DFT results

With r2SCAN+rVV10, we obtain for Ag1 Cs1 Hf1 S3 [P2_1/m] a distance to the next valence band of 0.36 eV. With r2SCAN+rVV10, we obtain for C2H6AlCl3Te [Pbcm] an electron mass (along c) of 0.83 m_e, an electron mass (along a) of 1.1 m_e and an electron mass (along b) of 1.4 m_e. With HISS+SOC, we obtain for Cl3 I1 Pt1 [C2/m] a computed band gap of 1.6 eV. With HSE06 + spin-orbit coupling, we obtain for hole carriers in Ge1 S1 Th1 [I4/mmm] a Seebeck coefficient at 300 K (doping 1e+18 per cm³) of 34 μV/K, a Seebeck coefficient at 300 K (doping 1e+19 per cm³) of 34 μV/K and a Seebeck coefficient at 300 K (doping 1e+20 per cm³) of 30 μV/K. Calculations on Ce1 Nd2 Rb2 Se6 [C2/m] with r2SCAN+rVV10 yield a distance to the next valence band of 0.00 eV. With HSEsol, we obtain for Ba1 Pb1 Se2 [P2_1/c] a computed least direct gap of 1.83 eV, a density of 6.28 g/cm³ and an energy above competing phases of 13 meV/atom. Calculations on Al31 As31 Cu1 I1 [R3m] with r2SCANh yield a formation energy of -0.6 eV per atom. With HSE06, we obtain for O8 S2 Sr1 Zn1 [R-3] a computed least direct gap of 7.62 eV and a computed band gap with spin-orbit coupling of 7.40 eV. Calculations on a Cu-on-Ba antisite defect in Ba1 Cu2 S4 Sn1 [P3_121] (at the defect's most favorable μ limit) with r2SCAN with HSE06 band edges yield a formation energy with Fermi level at valence band top (charge 0) of 2.10 eV, a formation energy with Fermi level at valence band top (charge -1) of 2.17 eV, a formation energy with Fermi level at valence band top (charge -2) of 4.42 eV and a formation energy with Fermi level at valence band top (charge -3) of 5.44 eV. With r2SCAN+rVV10, we obtain for the Fe3 Ge1 Mn1 Ta1 (21-30) surface [P6_3mc] a surface energy of 2.6 J/m². Calculations on an Al vacancy in Al2 Te5 [C2/m] with HSE06 yield a transition level above valence band (-2/-3) of 0.91 eV and a transition level below conduction band (-2/-3) of 0.51 eV. Calculations on NiMn2Te2 [Ibam] with r2SCAN+rVV10 yield a mean Bader basin volume (Ni) of 12.9 Å³, a mean Bader basin volume (Mn) of 13.5 Å³ and a mean Bader basin volume (Te) of 30.1 Å³. Calculations on Na5 O44 W14 [P-1] with HSE06 yield a computed band gap of 0.0 eV. Calculations on C1 O5 Pr2 [Fmm2] with r²SCAN yield a density of 5.57 g/cm³ and an energy above competing phases of 32 meV/atom. Calculations on As1 Ba2 Ga1 O1 [P2_1/m] with r2SCAN+rVV10 yield an electrons per atom (filled shells, Ba 5p) of 5.9, a band centre from the valence band top (filled shells, Ba 5p) of -13.54 eV, an electrons per atom (filled shells, Ga 4s) of 1.4, a band centre from the valence band top (filled shells, Ga 4s) of -5.16 eV, an electrons per atom (filled shells, Ga 4p) of 1.7 and a band centre from the valence band top (filled shells, Ga 4p) of -2.56 eV. Calculations on Ge8 Si1 Sn3 [P3m1] with LDA yield a lowest optical phonon at the zone centre (negative if imaginary) of 31.77 cm⁻¹. With r2SCAN+rVV10, we obtain for Ag2 Ge1 S2 Te1 [Imm2] a field gradient Vzz (Te) of -51.9 ×10²¹ V/m², a field gradient's asymmetry (Te) of 0.46, a field gradient Vzz (S) of 13.5 ×10²¹ V/m², a field gradient's asymmetry (S) of 0.04, a quadrupole coupling size (S) of 22.6 MHz and a highest NQR line (S) of 11.3 MHz. With r²SCAN, we obtain for La3 S6 Sc1 [Pnnm] (temp. 600 K) a median speed (heat carriers along the worst direction) of 1.8 km/s and a median lifetime (heat carriers along the worst direction) of 5.9 ps. With r²SCAN, we obtain for ordered Mg0.25Zn0.75S [I-42m] (temp. 600 K) a median free path (heat carriers) of 130 nm, a median speed (heat carriers) of 2.9 km/s and a median lifetime (heat carriers) of 40 ps. Calculations on Ca2La2O2S3 [C2/m] with LDA yield a volume of 22 Å³ per atom. Calculations on Ge4 Zr3 [Cmcm] with AM05 yield a density of states within about 0.4 eV of the Fermi level of 0.420 states/eV per atom. With r²SCAN, we obtain for the (001) surface of CaZnO2 [Pnma] (ending in O over Zn, from the bulk band edges) a surface ionization energy of 7.1 eV. With r²SCAN, we obtain for Co6 La1 Si6 [P6/mmm] an electrons per atom (filled shells, La 5d) of 2.9, a band centre from the Fermi level (filled shells, La 5d) of -4.17 eV, an electrons per atom (filled shells, La 4f) of 0.3, a band centre from the Fermi level (filled shells, La 4f) of -2.40 eV, an electrons per atom (filled shells, Co 3d) of 8.0 and a band centre from the Fermi level (filled shells, Co 3d) of -1.89 eV. With r²SCAN, we obtain for Ba1 Be1 La2 O5 [P2_1/c] a formation energy of -3.4 eV per atom. Calculations on Bi2 O2 Sr5 [P4/mmm] with Boltzmann equation in r2SCAN+rVV10 yield a share of the lattice thermal conductivity that is tunnelling between modes at 300 K by the Boltzmann equation in r2SCAN of 6.38 %, a ratio of the best direction's lattice thermal conductivity to the worst's at 300 K by the Boltzmann equation in r2SCAN of 1.20, a lattice thermal conductivity in its worst direction at 300 K by the Boltzmann equation in r2SCAN of 2.18 W/(m K), a mean width of the phonons, as a share of their frequency, at 300 K by the Boltzmann equation in r2SCAN of 4.11 % and a mean lattice thermal conductivity at 300 K by the Boltzmann equation in r2SCAN of 2.47 W/(m K). Calculations on Co1 Eu2 O14 S2 Te2 [P-1] with r2SCAN+U yield a site moments (Eu) of 6.08 μB and a site moments (Co) of 2.43 μB. With r²SCAN, we obtain for Ir2 N1 Ti4 [Fd-3m] a volume of 14 Å³ per atom. With r2SCAN with HSE06 band edges, we obtain for a native Sb interstitial in Ba1 O6 Sb2 [P-31m] (remark: further charges may be stable) an emission width at 300 K (hole capture at charge +2) of 0.66 eV. With r2SCAN+rVV10, we obtain for Bi2 Ge1 Se1 Y4 [P2/m] a mean Bader charge (Y) of 1.72 e, a mean Bader charge (Ge) of -2.07 e, a mean Bader charge (Bi) of -1.65 e and a mean Bader charge (Se) of -1.51 e. Calculations on As2 Pt3 [Ibam] with HSE06 yield a computed band gap with spin-orbit coupling of 0.00 eV. With r²SCAN, we obtain for the Nb1 O8 V7 (001) surface [I-42m] (remark: may be polar) a surface energy of 1.3 J/m². Calculations on H4 K2 Ni1 [I4/mmm] with r²SCAN yield a volume of 17 Å³ per atom.